Simulation summary

Task: estimate the DFT-r2SCAN result for ordered In0.5Al0.5S in R3m.
Answer: calculated Kane energy of the transition across the least direct gap 2.78 eV